Calculated properties

1. tetragonal LaLuAl$_2$O$_6$ (#121): r²SCAN cell volume (Z = 2) 207.9 Å³
2. ZnB2O4 (R-3): r²SCAN cell volume (hexagonal axes) 1061 Å³, number of atoms in the cell 126
3. orthorhombic Zn$_3$HgS$_3$Se (#38): HSE cell volume 354.6 Å³, number of formula units Z 2
4. rhombohedral In$_5$N$_2$PAs$_2$ (#160): PET-MAD-S 1.6 (machine-learned potential) cell volume (hexagonal axes) 666.6 Å³, number of formula units Z 3
5. MgInAlSiS6 (P31, trigonal): r²SCAN cell volume 685.5 Å³, number of atoms in the cell 30, volume per atom 22.85 Å³
6. monoclinic Li$_3$AuH$_4$O$_4$ (#8): SevenNet-l3i5 (machine-learned potential) cell volume 229.2 Å³, number of atoms in the cell 24
7. rhombohedral NaN$_3$ (#166): r²SCAN cell volume (hexagonal axes) 172.2 Å³, number of atoms in the cell 12
8. B2 MgPd: GGA-PBE cell volume 32.24 Å³, number of atoms in the cell 2